Simulation summary

PET-OMat-S (machine-learned potential) predicts that Al3GaSb2Bi2 (Fmm2, #42) (uniaxial [010] strain of -2%) has a volume of 31.5 Å3/atom. r2SCAN predicts that PbCuNi2 (Pmmn, #59) has a volume of 13.8 Å3/atom.